r²SCAN run on ZrSn2S6 [P21/m] finished: magnetic moment = 0.00 μB per formula unit
PBE+U run on Ba₃Cr₂WO₉ [P6₃/mmc] finished: magnetic moment = 0.00 μB per formula unit
r²SCAN run on MnFe₄Ni [Amm2] (remark: another spin order may be lower) finished: magnetic moment = 15.35 μB per formula unit
r²SCAN run on ThRh [Cmcm] finished: magnetic moment = 0.00 μB per formula unit
r²SCAN run on Li₅Ga₂Al₃O₁₀ [R3m] finished: magnetic moment = 0.00 μB per formula unit
r²SCAN run on Cs₂HgI₄ [P2₁/m] finished: magnetic moment = 0.00 μB per formula unit
r2SCAN+rVV10 run on LaAu₃S₃ [P2/c] finished: magnetic moment = 0.00 μB per formula unit
PBEsol run on Co₃IrAl₂Ga₂ [Pmmm] finished: magnetic moment = 0.15 μB per formula unit
r²SCAN run on TaNiPt2 [I4/mmm] finished: magnetic moment = 0.00 μB per formula unit
r2SCAN+rVV10 run on In7RhAs8S32 [I-4] (remark: the magnetic order is undecided) finished: magnetic moment = 2.00 μB per formula unit
PBEsol run on MnFe₃ [R3̄m] (remark: another spin order may be lower) finished: magnetic moment = 7.05 μB per formula unit
HSE06 run on CaY2HfO6 [Cmm2] finished: magnetic moment = 0.00 μB per formula unit
r²SCAN run on pyrite-type PtP₂ [Pa3̄] finished: magnetic moment = 0.00 μB per formula unit
r2SCANh run on AcBiO₃ [P2₁/c] finished: magnetic moment = 0.00 μB per formula unit
PBEsol run on β-Mn-type Mo₃Al₂C finished: magnetic moment = 0.00 μB per formula unit
r²SCAN run on SiO2 [I-42d] finished: magnetic moment = 0.00 μB per formula unit